## tetragonal GaNi2Zr2 (space group P4/mbm, No. 127)
r²SCAN results
wavelength (dip in reflectance): 630 nm
reflectance (dip in reflectance): 51 %

## monoclinic S2Se2SiSr2 (space group P2_1/m, No. 11), electrons
HSE06+SOC results
Seebeck coefficient at 900 K (doping 1e+18 per cm³): -634 μV/K
Seebeck coefficient at 900 K (doping 1e+19 per cm³): -436 μV/K
Seebeck coefficient at 900 K (doping 1e+20 per cm³): -246 μV/K
Seebeck coefficient at 900 K (doping 1e+21 per cm³): -101 μV/K

## rhombohedral BiFe2O6Y (space group R3, No. 146)
r2SCAN+U results
elastic constant (C11): 286 GPa
elastic constant (C12): 147 GPa
elastic constant (C13): 80.2 GPa
elastic constant (C33): 169 GPa
elastic constant (C44): 64.4 GPa
elastic constant (C14): 8.1 GPa

## trigonal Ge2La6RuS14 (space group P3, No. 143)
HSE results
theoretical band gap: 2.21 eV

## rhombohedral As7Ga3InSb3 (space group R3m, No. 160), on the lattice of InGa3Al3As7
GGA-PBEsol results
mean distance to the nearest neighbour: 2.519 Å
mean distance from the Sb site to its 4 nearest neighbours: 2.699 Å

## rhombohedral Sb4Te3 (space group R-3m, No. 166), Sb 3d core level, reference: antimony, in space group 166
r²SCAN results
binding energy from the Fermi level: 528.52 eV
binding energy shift: 0.32 eV
initial state part of the shift: 0.22 eV
screening part of the shift: 0.10 eV

## orthorhombic O5TaV (space group Pnma, No. 62)
G₀W₀@r2SCAN (with r2SCAN's spin-orbit coupling added) results
theoretical least direct gap by G0W0 with spin-orbit coupling: 4.00 eV
theoretical excess of the least direct gap over the band gap by G0W0 with spin-orbit coupling: 0.03 eV

## tetragonal AlGa2Sc3 (space group P4/mmm, No. 123)
r²SCAN results
shear modulus: 38.0 GPa
Young's modulus: 98.7 GPa
Poisson ratio: 0.30
density: 4.43 g/cm³
hydrostatic bulk modulus: 82.2 GPa
universal anisotropy index: 7.0

## rhombohedral Bi3InSe6 (space group R3m, No. 160), holes
r2SCAN+SOC results
remark: The undoped crystal's own electrons and holes change the coefficient by 10 μV/K or more up to 10¹⁸ per cm³ at 300 K, up to 10¹⁹ at 600 K and up to 10²⁰ at 900 K, and the second set's often at heavier doping and lower temperature too. Those values, of which some even have their sign reversed, hang on the gap, and on giving electrons and holes the same relaxation time. r2SCAN usually makes a gap too narrow. HSE06 gives these bands a gap of 0.29 eV
highest power factor over relaxation time (300 K): 6.8 ×10¹⁰ W/(m K² s)
highest power factor over relaxation time (600 K): 16 ×10¹⁰ W/(m K² s)

## beta-FeMoO4
HSE results
sizes of the largest moments within atomic spheres (Fe): 3.47 μB

## cubic IrRh6Sc (space group Fm-3m, No. 225)
r²SCAN results
electrons per atom (filled shells, Sc 3d): 1.8
band centre from the Fermi level (filled shells, Sc 3d): -2.98 eV
electrons per atom (filled shells, Rh 4d): 8.2
band centre from the Fermi level (filled shells, Rh 4d): -2.93 eV
electrons per atom (filled shells, Ir 5d): 7.8
band centre from the Fermi level (filled shells, Ir 5d): -3.46 eV

## a-As38Te62
r2SCAN+rVV10 results
remark: a learned potential made the glass; its conductivities tend to be high
Cahill-Pohl minimum thermal conductivity at 300 K: 0.25 W/(m K)
Cahill-Pohl minimum thermal conductivity at high temperature: 0.25 W/(m K)
longitudinal speed of sound: 2.22 km/s
transverse speed of sound: 1.18 km/s

## hexagonal CaCu6Y2 (space group P6/mmm, No. 191), neutral vacancy on the Y sublattice, 27-atom cell, from the pure elements
HSE results
remark: doubtful: it includes the strain energy of another functional's geometry
defect formation energy: 2.82 eV

## monoclinic Sb2Te3 (space group C2/m, No. 12)
r2SCAN+SOC results
remark: The undoped crystal's own electrons and holes change the coefficient by 10 μV/K or more up to 10¹⁹ per cm³ at 600 K and up to 10²⁰ at 900 K, and the second set's often at heavier doping and lower temperature too. Those values, of which some even have their sign reversed, hang on the gap, and on giving electrons and holes the same relaxation time. r2SCAN usually makes a gap too narrow. HSE06 gives these bands a gap of 0.38 eV
undoped conductivity over relaxation time (best conducting, 300 K): 0.029 ×10¹⁸ per Ω m s
undoped conductivity over relaxation time (best conducting, 600 K): 0.86 ×10¹⁸ per Ω m s
undoped conductivity over relaxation time (best conducting, 900 K): 3.3 ×10¹⁸ per Ω m s
undoped conductivity over relaxation time (second, 300 K): 0.021 ×10¹⁸ per Ω m s
undoped conductivity over relaxation time (second, 600 K): 0.62 ×10¹⁸ per Ω m s
undoped conductivity over relaxation time (second, 900 K): 2.5 ×10¹⁸ per Ω m s

## rhombohedral Cs2F12Pu3Rb (space group R-3m, No. 166)
r²SCAN results
theoretical band gap: 0.94 eV

## rhombohedral Li4Pu3S8 (space group R-3m, No. 166)
r²SCAN results
cohesive energy: 4.29 eV/atom
density: 4.89 g/cm³